{"compound": "tetragonal VPt9Al2", "space_group": "No. 123", "method": "r2SCAN", "field gradient Vzz (V) [×10²¹ V/m²]": -2.58, "field gradient's asymmetry (V)": 0.00, "quadrupole coupling size (V) [MHz]": 3.24, "highest NQR line (V) [MHz]": 0.694, "field gradient Vzz (Al) [×10²¹ V/m²]": 0.04}
{"compound": "monoclinic BaZr2F10", "space_group": "No. 15", "method": "r2SCAN", "field gradient Vzz (Ba) [×10²¹ V/m²]": -1.53, "field gradient's asymmetry (Ba)": 0.75, "quadrupole coupling size (Ba) [MHz]": 8.74, "highest NQR line (Ba) [MHz]": 4.77, "field gradient Vzz (Zr) [×10²¹ V/m²]": 4.97, "field gradient's asymmetry (Zr)": 0.74}
{"compound": "cubic Li23Sr6", "space_group": "No. 225", "method": "r2SCAN", "field gradient Vzz (Sr) [×10²¹ V/m²]": 1.02, "field gradient's asymmetry (Sr)": 0.00, "quadrupole coupling size (Sr) [MHz]": 7.49, "highest NQR line (Sr) [MHz]": 1.25}
{"compound": "tetragonal La2Rh4PtSn3", "space_group": "No. 115", "method": "r2SCAN", "field gradient Vzz (La) [×10²¹ V/m²]": 4.21, "field gradient's asymmetry (La)": 0.18, "quadrupole coupling size (La) [MHz]": 20.9, "highest NQR line (La) [MHz]": 4.47}
{"compound": "Pd3Zn", "space_group": "I4/mmm", "method": "r2SCAN", "field gradient Vzz (Zn) [×10²¹ V/m²]": 0.11, "field gradient's asymmetry (Zn)": 0.00, "quadrupole coupling size (Zn) [MHz]": 0.322, "highest NQR line (Zn) [MHz]": 0.097}
{"compound": "tetragonal Ca2Ni4PtAs3", "space_group": "No. 115", "method": "r2SCAN", "field gradient Vzz (Ca) [×10²¹ V/m²]": -0.66, "field gradient's asymmetry (Ca)": 0.56, "quadrupole coupling size (Ca) [MHz]": 0.649, "highest NQR line (Ca) [MHz]": 0.134}
{"compound": "orthorhombic YZr2Cu", "space_group": "No. 71", "method": "r2SCAN", "field gradient Vzz (Y) [×10²¹ V/m²]": 7.92, "field gradient's asymmetry (Y)": 0.60, "field gradient Vzz (Zr) [×10²¹ V/m²]": 7.40, "field gradient's asymmetry (Zr)": 0.30, "quadrupole coupling size (Zr) [MHz]": 31.5, "highest NQR line (Zr) [MHz]": 9.29}
{"compound": "orthorhombic CuPtO2", "space_group": "No. 53", "method": "r2SCAN+U", "field gradient Vzz (Cu) [×10²¹ V/m²]": -9.94, "field gradient's asymmetry (Cu)": 0.19, "quadrupole coupling size (Cu) [MHz]": 52.9, "highest NQR line (Cu) [MHz]": 26.6, "field gradient Vzz (O) [×10²¹ V/m²]": 4.15, "field gradient's asymmetry (O)": 0.60}
{"compound": "KIn2Sn2Cl7", "space_group": "Imm2", "method": "r2SCAN+rVV10", "field gradient Vzz (K) [×10²¹ V/m²]": -0.77, "field gradient's asymmetry (K)": 0.32, "quadrupole coupling size (K) [MHz]": 1.13, "highest NQR line (K) [MHz]": 0.572, "field gradient Vzz (In) [×10²¹ V/m²]": -6.66, "field gradient's asymmetry (In)": 0.22}
{"compound": "orthorhombic CsUZrTe5", "space_group": "No. 51", "method": "r2SCAN+rVV10", "field gradient Vzz (Cs) [×10²¹ V/m²]": 0.66, "field gradient's asymmetry (Cs)": 0.56, "quadrupole coupling size (Cs) [MHz]": 0.054, "highest NQR line (Cs) [MHz]": 0.011, "field gradient Vzz (Zr) [×10²¹ V/m²]": -5.93, "field gradient's asymmetry (Zr)": 0.15}
{"compound": "La6RuAu2O", "space_group": "P21/c", "method": "r2SCAN", "field gradient Vzz (Ru) [×10²¹ V/m²]": -1.64, "field gradient's asymmetry (Ru)": 0.73, "quadrupole coupling size (Ru) [MHz]": 18.2, "highest NQR line (Ru) [MHz]": 5.03, "field gradient Vzz (O) [×10²¹ V/m²]": 0.75, "field gradient's asymmetry (O)": 0.09}
{"compound": "rhombohedral SrY2Rh9", "space_group": "No. 166", "method": "r2SCAN", "field gradient Vzz (Sr) [×10²¹ V/m²]": 4.93, "field gradient's asymmetry (Sr)": 0.00, "quadrupole coupling size (Sr) [MHz]": 36.3, "highest NQR line (Sr) [MHz]": 6.05, "field gradient Vzz (Y) [×10²¹ V/m²]": 2.90, "field gradient's asymmetry (Y)": 0.00}
{"compound": "Sc2AgS", "space_group": "Cmcm", "method": "r2SCAN", "field gradient Vzz (Ag) [×10²¹ V/m²]": -13.6, "field gradient's asymmetry (Ag)": 0.24, "field gradient Vzz (S) [×10²¹ V/m²]": -2.20, "field gradient's asymmetry (S)": 0.52, "quadrupole coupling size (S) [MHz]": 3.70, "highest NQR line (S) [MHz]": 1.93}
{"compound": "monoclinic AgNpBr6", "space_group": "No. 12", "method": "r2SCAN+rVV10", "field gradient Vzz (Ag) [×10²¹ V/m²]": -2.99, "field gradient's asymmetry (Ag)": 0.34}
{"compound": "cubic RhBi3", "space_group": "No. 204", "method": "r2SCAN+rVV10", "field gradient Vzz (Rh) [×10²¹ V/m²]": -0.68, "field gradient's asymmetry (Rh)": 0.00, "field gradient Vzz (Bi) [×10²¹ V/m²]": -35.2, "field gradient's asymmetry (Bi)": 0.65, "quadrupole coupling size (Bi) [MHz]": 359, "highest NQR line (Bi) [MHz]": 57.7}
{"compound": "triclinic C7H8Cl3N4ORe", "space_group": "No. 2", "method": "r2SCAN+rVV10", "field gradient Vzz (Re) [×10²¹ V/m²]": 35.2, "field gradient's asymmetry (Re)": 0.08, "quadrupole coupling size (Re) [MHz]": 1653, "highest NQR line (Re) [MHz]": 495, "field gradient Vzz (O) [×10²¹ V/m²]": -6.75, "field gradient's asymmetry (O)": 0.06}